{"formula": "K2TeS2", "sg": "Cmc21", "xc": "HISS", "S-wave velocity of the polycrystalline material [km/s]": 1.743, "Debye temperature (elastic) [K]": 186.5}